{"compound": "Zr2RuRh", "space_group": "Fm-3m", "method": "PET-OMAD-S (machine-learned potential)", "bulk modulus [GPa]": 175}
{"compound": "Hf3Fe2Si3", "space_group": "Cmcm", "method": "LDA", "bulk modulus [GPa]": 194}